Simulation summary

- ScCoP [Pnma, No. 62]: PBEsol+DMFT Sommerfeld coefficient γ 7.455 mJ/(mol K²)
- Cs2P2S6 [Immm, No. 71]: r²SCAN+rVV10 CV,m at 50 K 87 J/(mol K), CV,m at 100 K 140 J/(mol K), CV,m at 200 K 192 J/(mol K), CV,m at 298 K 216 J/(mol K), CV,m at 600 K 239 J/(mol K), CV,m at 1000 K 246 J/(mol K)
- Ca4AuGa3 [Pmm2, No. 25]: r2SCAN energy above the convex hull 24 meV/atom, crystal binding energy relative to isolated atoms 3.12 eV/atom, total density of states (TDOS) at EF 0.61 per eV per atom, γ_band 11.44 mJ/(mol K²), D_calc 4.55 g/cm3, spin-orbit-corrected formation energy per atom -0.599 eV/atom
- sillenite-type Bi12SiO20: r2SCAN entropy of lattice vibrations at 50 K 139 J/(mol K), entropy of lattice vibrations at 100 K 343 J/(mol K), entropy of lattice vibrations at 200 K 676 J/(mol K), entropy of lattice vibrations at 298 K 927 J/(mol K), entropy of lattice vibrations at 600 K 1442 J/(mol K), entropy of lattice vibrations at 1000 K 1848 J/(mol K)